When SnGe2 [C2/m, #12] is calculated with LDA, the conventional cell volume is 303.9 Å³ and the number of formula units Z is 4.
We ran optB88-vdW on Ba3SnS4 [Pm-3m] and found that its conventional cell volume (8 atoms) is 256.1 Å³.
When Co6RhAg3 [P3m1, #156] is calculated with PBEsol, the conventional cell volume is 127.7 Å³, the number of formula units Z is 1 and the volume per atom is 12.77 Å³.
We ran PET-MAD-S 1.6 (machine-learned potential) on ScLaSe2 [R-3m, #166] and found that its conventional cell volume (hexagonal axes, 12 atoms) is 291.3 Å³ and its volume per atom is 24.28 Å³.
When Ba2RuCdO6 [Fm-3m] is calculated with BEEF-vdW, the conventional cell volume (Z = 4) is 599.3 Å³.
We ran PBEsol on NiInSe2 [P-6m2, #187] and found that its conventional cell volume is 84.30 Å³ and its number of atoms in the cell is 4.
We ran r2SCAN on ZrSi3O8 [Cmmm, #65] and found that its conventional cell volume is 216.2 Å³, its number of formula units Z is 2 and its volume per atom is 9.009 Å³.
We ran r2SCAN on GdCu3S3 [R-3] and found that its conventional cell volume (hexagonal axes) is 743.0 Å³ and its number of atoms in the cell is 42.
We ran r2SCAN on Pt2Ti2GeSi [R3m, #160] and found that its conventional cell volume (hexagonal axes, 36 atoms) is 618.4 Å³.
When In2AsPS6 [Pmmn, #59] is calculated with HSE06, the conventional cell volume is 534.5 Å³ and the number of atoms in the cell is 20.
We ran r2SCAN+D3(BJ) on Pt2HfS2Se4 [C2/m, #12] and found that its conventional cell volume is 395.8 Å³ and its number of formula units Z is 2.
When Cu2PtLa [R3m, #160] is calculated with r2SCAN+rVV10, the conventional cell volume (hexagonal axes, 12 atoms) is 230.0 Å³.
When Ti4Se5 [I4/m, #87] is calculated with MACE-MPA-0 (machine-learned potential), the conventional cell volume (18 atoms) is 339.7 Å³.
When SmO2H [R-3m, #166] is calculated with r2SCAN, the conventional cell volume (hexagonal axes) is 157.8 Å³ and the number of formula units Z is 3.
We ran r2SCAN+rVV10 on SnIBr (tin(II) bromide iodide) [Pnma, #62] and found that its conventional cell volume is 402.2 Å³ and its number of formula units Z is 4.
We ran rev-vdW-DF2 on N [P-1] and found that its conventional cell volume (4 atoms) is 81.62 Å³ and its volume per atom is 20.41 Å³.